compound; symmetry; functional; La atomic magnetic moment μ(La) [μB]; Mn atomic magnetic moment μ(Mn) [μB]; C atomic magnetic moment μ(C) [μB]
LaMnC; P4/nmm; r²SCAN+rVV10; -0.05; 1.78; -0.15